Simulation summary

AgZrSc$_{2}$ [P4/mmm]; DFT (r2SCAN); volume of the conventional unit cell 87.48 Å³; number of formula units Z 1
InTl$_{4}$Br$_{3}$I$_{2}$ [C2/m]; DFT-LDA; unit-cell volume (Z = 2) 713.2 Å³
CuLaSi [P6$_{3}$/mmc]; hybrid DFT (HSE06); unit-cell volume 129.5 Å³; number of atoms in the cell 6
TiCaO$_{3}$ [R$\bar{3}$]; DFT (PBEsol); cell volume V (hexagonal axes, Z = 6) 359.5 Å³
Fe$_{4}$LaSr$_{3}$C$_{4}$ [I4mm]; HISS; conventional cell volume 426.0 Å³; number of formula units Z 2
Mg3Cu2In [P4/mmm]; hybrid DFT (HSE06); volume of the conventional unit cell (Z = 1) 108.7 Å³
Li$_{3}$SbO$_{4}$ [I4/mmm]; SevenNet-l3i5 (machine-learned potential); conventional cell volume 154.2 Å³; number of formula units Z 2
Cd$_{4}$HgS$_{3}$Se$_{2}$ [Imm2]; PET-MAD-S 1.6 (machine-learned potential); unit cell volume 537.4 Å³; number of formula units Z 2
Ni$_{6}$VTa [Pmm2]; DFT (PBEsol); unit cell volume 90.84 Å³; number of atoms in the cell 8
Sb4SSe3Te2 [R3m]; rev-vdW-DF2; volume of the unit cell (hexagonal axes) 848.6 Å³; number of formula units Z 3; volume per atom 28.29 Å³
PdAg3 [I4/mmm]; EAM (force field); cell volume V (Z = 2) 130.7 Å³
WO$_{2}$ [P6$_{3}$/mmc]; PBE+D3(BJ); volume of the unit cell (Z = 2) 69.63 Å³; volume per atom 11.61 Å³
Ga$_{2}$In$_{3}$P$_{4}$Sb [R3m]; DFT (r2SCAN); cell volume (hexagonal axes, 30 atoms) 756.5 Å³
Hg$_{5}$CdTe$_{6}$ [P3m1]; Stillinger-Weber (force field); cell volume (Z = 1) 405.0 Å³
KHTeO3 [P21]; r2SCAN+rVV10; unit-cell volume 193.0 Å³; number of atoms in the cell 12; volume per atom 16.08 Å³
AlB$_{5}$N$_{6}$ [R3]; DFT-LDA; unit cell volume (hexagonal axes) 232.3 Å³; number of atoms in the cell 36
Sn4C3Ge [Amm2]; PET-MAD-S 1.6 (machine-learned potential); unit cell volume 302.5 Å³; number of atoms in the cell 16; volume per atom 18.91 Å³
In$_{2}$Sc$_{2}$BN$_{5}$ [R3m]; DFT (PBEsol); volume of the conventional unit cell (hexagonal axes) 317.5 Å³; number of atoms in the cell 30; volume per atom 10.58 Å³
WNbTa$_{2}$S$_{6}$ [R3]; DFT (r2SCAN); conventional cell volume (hexagonal axes, 30 atoms) 529.6 Å³; volume per atom 17.65 Å³
Br$_{4}$I$_{3}$Cl [Imm2]; PET-OMAD-S+D3(BJ) (machine-learned potential); conventional cell volume (Z = 2) 493.5 Å³
CuGd$_{2}$RbTe$_{4}$ [Cmcm]; r2SCAN+rVV10; cell volume V (32 atoms) 1029 Å³
MnSb4 [C2/m]; PET-OMat-S (machine-learned potential); volume of the unit cell 268.6 Å³; number of atoms in the cell 10
FeCrSr$_{4}$O$_{6}$ [C2/m]; DFT (r2SCAN) (remark: not the ground state; doubtful: the run may have ended in a false, metastable or unconverged electronic or spin state); volume of the unit cell 353.0 Å³; number of formula units Z 2
Mn6SnBi [P-6m2]; PET-OMat-S (machine-learned potential); volume of the unit cell 110.6 Å³; number of atoms in the cell 8
OsK$_{2}$O$_{4}$ [I4/mmm]; DFT (PBE); volume of the conventional unit cell (14 atoms) 207.1 Å³; volume per atom 14.79 Å³
TiCoBi [F-43m]; hybrid DFT (HSE06); cell volume 209.8 Å³; number of formula units Z 4
ZnOHF [Cmc2$_{1}$]; DFT (r2SCAN); volume of the conventional unit cell 158.7 Å³; number of atoms in the cell 16; volume per atom 9.920 Å³
PdCs$_{2}$Se$_{2}$ [Pbam]; DFT (r2SCAN); unit cell volume (10 atoms) 328.4 Å³
AlIn$_{4}$P$_{2}$As$_{3}$ [C2]; PET-MAD-S 1.6 (machine-learned potential); cell volume V 521.9 Å³; number of formula units Z 2
Ga$_{3}$InCd$_{2}$O$_{8}$ [R$\bar{3}$m]; DFT (PBE); volume of the conventional unit cell (hexagonal axes) 524.1 Å³; number of formula units Z 3
AlNa$_{3}$F$_{6}$ [Immm]; DFT (r2SCAN); cell volume V 245.8 Å³; number of atoms in the cell 20
Mn2IrO6 [Pbcn]; r2SCAN+U; conventional cell volume 349.9 Å³; number of formula units Z 4; volume per atom 9.720 Å³